Formula  Symmetry  Theory  Result
In2Ga2Sb3P  R3m, rhombohedral  DFT-PBE  cell volume (hexagonal axes, 24 atoms) 736.3 Å³
lithium hexafluoroantimonate (LiSbF6)  R-3, rhombohedral  DFT (r2SCAN)  cell volume (hexagonal axes) 304.8 Å³; number of formula units Z 3
K2MnCl4Br2  I4/mmm, tetragonal  DFT (r2SCAN)  cell volume 487.4 Å³; number of atoms in the cell 18; volume per atom 27.08 Å³
Ba2Y2TeSe3H2  Fmmm, orthorhombic  SG4  cell volume 1066 Å³; number of formula units Z 4; volume per atom 26.65 Å³
MoO3  P-421m  DFT-PBEsol  cell volume 224.0 Å³; number of formula units Z 4; volume per atom 14.00 Å³
HoCu2Ge2  I4/mmm, tetragonal  DFT (r2SCAN)  cell volume (Z = 2) 164.9 Å³; volume per atom 16.49 Å³
vanadium digermanide (VGe2)  I4/mmm, tetragonal  PET-OMAD-S (machine-learned potential)  cell volume (Z = 2) 85.67 Å³
Ba3Pd4Au4  I-43m, cubic  DFT (r2SCAN)  cell volume (Z = 2) 554.6 Å³; volume per atom 25.21 Å³
MnFeCoNi  P3m1  MEAM (force field)  cell volume (4 atoms) 46.18 Å³
La2SnO5  Pbam, orthorhombic  hybrid DFT (HSE06)  cell volume (Z = 2) 216.1 Å³
YPdGe  F-43m, cubic  DFT-PBE  cell volume 265.8 Å³; number of formula units Z 4; volume per atom 22.15 Å³
LaBiO2Te  Cmcm, orthorhombic  r2SCAN+rVV10  cell volume (20 atoms) 420.4 Å³